{"formula": "MnFe₅Pt₆", "sg": "#65", "xc": "r²SCAN", "distance to the convex hull [meV per atom]": 21, "E_coh per atom [eV atom⁻¹]": 5.44, "DOS at EF [per eV per atom]": 0.50, "bare Sommerfeld coefficient [mJ/(mol K²)]": 14.2, "mass density [g/cm^3]": 14.83, "ΔHf (incl. SOC) [eV atom⁻¹]": -0.374}
{"formula": "Mn₃Pt", "sg": "#99", "xc": "PBEsol+DMFT", "remark": "not the ground state", "electronic specific heat coefficient Cel/T [mJ/(mol K²)]": 69.76}
{"formula": "YSc₂N", "sg": "#166", "xc": "r²SCAN", "distance to the convex hull [meV per atom]": 127, "E_coh per atom [eV atom⁻¹]": 5.21, "DOS at EF [per eV per atom]": 0.79, "bare Sommerfeld coefficient [mJ/(mol K²)]": 7.40, "mass density [g/cm^3]": 4.03}
{"formula": "V6WRu5", "sg": "Cmmm", "xc": "r²SCAN", "distance to the convex hull [meV per atom]": 20, "E_coh per atom [eV atom⁻¹]": 5.92, "DOS at EF [per eV per atom]": 0.90, "bare Sommerfeld coefficient [mJ/(mol K²)]": 25.6, "mass density [g/cm^3]": 10.15, "ΔHf (incl. SOC) [eV atom⁻¹]": -0.291}
{"formula": "Ba₂PtO₄", "sg": "#139", "xc": "r²SCAN", "distance to the convex hull [meV per atom]": 62, "E_coh per atom [eV atom⁻¹]": 5.03, "DOS at EF [per eV per atom]": 0.44, "bare Sommerfeld coefficient [mJ/(mol K²)]": 7.21, "mass density [g/cm^3]": 8.06, "ΔHf (incl. SOC) [eV atom⁻¹]": -2.039}
{"formula": "Y5PtS4", "sg": "I4/mmm", "xc": "r²SCAN", "distance to the convex hull [meV per atom]": 38, "E_coh per atom [eV atom⁻¹]": 5.86, "DOS at EF [per eV per atom]": 0.49, "bare Sommerfeld coefficient [mJ/(mol K²)]": 11.5, "mass density [g/cm^3]": 5.81, "ΔHf (incl. SOC) [eV atom⁻¹]": -2.052}
{"formula": "Mg₃Ni₂Si₄", "sg": "#12", "xc": "r²SCAN", "distance to the convex hull [meV per atom]": 91, "E_coh per atom [eV atom⁻¹]": 3.92, "DOS at EF [per eV per atom]": 0.40, "bare Sommerfeld coefficient [mJ/(mol K²)]": 8.55, "mass density [g/cm^3]": 3.62}
{"formula": "K3Cu2Br7", "sg": "I4/mmm", "xc": "r2SCAN+U+rVV10", "distance to the convex hull [meV per atom]": 36, "DOS at EF [per eV per atom]": 0.21, "bare Sommerfeld coefficient [mJ/(mol K²)]": 6.0, "mass density [g/cm^3]": 3.98}